{"compound": "La2WO6", "space_group": "Ccce", "method": "hybrid DFT (HSE06)", "calculated minimum direct band gap [eV]": 4.72, "calculated band gap including spin-orbit coupling [eV]": 4.56}
{"compound": "FrTmO2", "space_group": "P63/mmc", "method": "DFT (r2SCAN)", "remark": "4f levels left out", "calculated minimum direct band gap [eV]": 3.46, "calculated band gap including spin-orbit coupling [eV]": 3.05, "calculated minimum vertical band gap in the presence of SOC [eV]": 3.39}
{"compound": "trilithium borate", "space_group": "P2_1/c", "method": "hybrid DFT (HSE06)", "calculated minimum direct band gap [eV]": 7.27}
{"compound": "Sr2CePuN4", "space_group": "P2/m", "method": "DFT (r2SCAN)", "calculated minimum direct band gap [eV]": 0.67}
{"compound": "MgZn4InGaO8", "space_group": "R3m", "method": "hybrid DFT (HSE06)", "calculated minimum direct band gap [eV]": 2.64}
{"compound": "Zn2PbGeAs4", "space_group": "I-4", "method": "hybrid DFT (HSE06)", "calculated minimum direct band gap [eV]": 0.31}
{"compound": "Li2Ba3Si2", "space_group": "Pbcm", "method": "DFT (r2SCAN)", "calculated minimum direct band gap [eV]": 0.42}
{"compound": "AlRuO4", "space_group": "P2_1/c", "method": "hybrid DFT (HSE06)", "calculated minimum direct band gap [eV]": 1.90, "density [g/cm³]": 5.47, "signed distance to the hull of all other phases (positive above) [meV atom⁻¹]": 50}
{"compound": "ordered Mg0.25Hg0.75S", "space_group": "I-42m", "method": "DFT (r2SCAN)", "calculated minimum direct band gap [eV]": 0.78}
{"compound": "KMgAlH6", "space_group": "P312", "method": "hybrid DFT (HSE06)", "calculated minimum direct band gap [eV]": 4.19, "calculated band gap including spin-orbit coupling [eV]": 4.17}
{"compound": "Tl3PuCl6", "space_group": "P2_1/c", "method": "hybrid DFT (HSE06)", "calculated minimum direct band gap [eV]": 3.57}
{"compound": "C16H14F2N2O2", "space_group": "P-1", "method": "r2SCAN+rVV10", "calculated minimum direct band gap [eV]": 3.74}
{"compound": "cubic BaTiO3", "space_group": "Pm-3m", "method": "B3LYP", "calculated minimum direct band gap [eV]": 3.57, "experiment": "band gap = 3.41 eV (thermal gap from high-temperature equilibrium conductivity (above 600 C), conductivity minimum vs PO2)"}
{"compound": "C14H10Cu2N6O", "space_group": "Pc", "method": "hybrid DFT (HSE06)", "calculated minimum direct band gap [eV]": 2.20, "calculated band gap including spin-orbit coupling [eV]": 2.15}
{"compound": "LiAcTeO5", "space_group": "C2/c", "method": "hybrid DFT (HSE06)", "calculated minimum direct band gap [eV]": 4.70, "calculated band gap including spin-orbit coupling [eV]": 4.54, "calculated minimum vertical band gap in the presence of SOC [eV]": 4.68}
{"compound": "15R-zinc monosulfide", "method": "hybrid DFT (HSE06)", "calculated minimum direct band gap [eV]": 3.40, "calculated band gap including spin-orbit coupling [eV]": 3.38, "experiment": "ZnS (sphalerite, F-43m): band gap = 3.6 eV (at Γ), band gap = 3.54 eV (298 K)"}
{"compound": "SiHTe", "space_group": "C2/m", "method": "hybrid DFT (HSE06)", "calculated minimum direct band gap [eV]": 2.61, "calculated band gap including spin-orbit coupling [eV]": 2.52, "calculated minimum vertical band gap in the presence of SOC [eV]": 2.56}
{"compound": "LiTl2CrBr6", "space_group": "P2_1/c", "method": "r2SCAN+U+rVV10", "calculated minimum direct band gap [eV]": 1.75, "calculated band gap including spin-orbit coupling [eV]": 1.56}
{"compound": "BaMnFeF7", "space_group": "Cc", "method": "hybrid DFT (HSE06)", "calculated minimum direct band gap [eV]": 3.07}
{"compound": "Ba3UVS6", "space_group": "R-3c", "method": "r2SCAN+rVV10", "calculated minimum direct band gap [eV]": 0.61, "calculated band gap including spin-orbit coupling [eV]": 0.56}
{"compound": "KCa3GaAl2Ge3O14", "space_group": "P1", "method": "hybrid DFT (HSE06)", "calculated minimum direct band gap [eV]": 5.36}
{"compound": "antimonyl bromide", "space_group": "C2/m", "method": "hybrid DFT (HSE06)", "calculated minimum direct band gap [eV]": 3.02, "calculated band gap including spin-orbit coupling [eV]": 2.98, "calculated minimum vertical band gap in the presence of SOC [eV]": 2.98}
{"compound": "K2Na2CeO4", "space_group": "C2/m", "method": "hybrid DFT (HSE06)", "calculated minimum direct band gap [eV]": 3.73, "calculated band gap including spin-orbit coupling [eV]": 3.66}
{"compound": "Pb2Y2O7", "space_group": "Fd-3m", "method": "hybrid DFT (HSE06)", "calculated minimum direct band gap [eV]": 2.30}
{"compound": "Mg2HgTe3", "space_group": "Cc", "method": "GW (G₀W₀@r2SCAN)", "calculated minimum direct band gap [eV]": 2.51, "quasi-particle pole strength at the valence band top": 0.77, "quasiparticle weight at the conduction band minimum": 0.79, "calculated band gap including spin-orbit coupling [eV]": 2.27, "calculated minimum vertical band gap in the presence of SOC [eV]": 2.27}
{"compound": "RbCl5", "space_group": "Cm", "method": "hybrid DFT (HSE06)", "calculated minimum direct band gap [eV]": 3.64, "calculated band gap including spin-orbit coupling [eV]": 3.60}
{"compound": "Ca2Hg5Cd5O10(OH)2Cl2", "space_group": "R3m", "method": "HSE06+D3", "calculated minimum direct band gap [eV]": 1.18, "calculated band gap including spin-orbit coupling [eV]": 1.21, "density [g/cm³]": 7.03, "signed distance to the hull of all other phases (positive above) [meV atom⁻¹]": 23}
{"compound": "Sr3Sn2Se7", "space_group": "P2_1/c", "method": "hybrid DFT (HSE06)", "calculated minimum direct band gap [eV]": 2.39, "calculated band gap including spin-orbit coupling [eV]": 2.25}
{"compound": "Na2TlAsBr6", "space_group": "R3", "method": "hybrid DFT (HSE06)", "calculated minimum direct band gap [eV]": 2.96, "calculated band gap including spin-orbit coupling [eV]": 2.66, "calculated minimum vertical band gap in the presence of SOC [eV]": 2.68}
{"compound": "C10H22Cl2CuN2", "space_group": "C2", "method": "hybrid DFT (HSE06)", "calculated minimum direct band gap [eV]": 3.07}
{"compound": "BiSbSe3", "space_group": "Pnma", "method": "hybrid DFT (HSE06)", "calculated minimum direct band gap [eV]": 1.43, "calculated band gap including spin-orbit coupling [eV]": 0.90, "calculated minimum vertical band gap in the presence of SOC [eV]": 0.94}
{"compound": "Cs2ThMo3O12", "space_group": "Pnnm", "method": "DFT (r2SCAN)", "calculated minimum direct band gap [eV]": 4.01, "calculated band gap including spin-orbit coupling [eV]": 3.97}